First-principles data

| Formula | Symmetry | Functional | Result |
|---|---|---|---|
| MgLaCu2 | P63/mmc | DFT-PBEsol | volume of the conventional unit cell 159.6 Å³; number of atoms in the cell 8 |
| Ta$_{2}$Si (tantalum silicide) | I4/mcm | DFT-HSE06 | volume of the unit cell (12 atoms) 192.0 Å³ |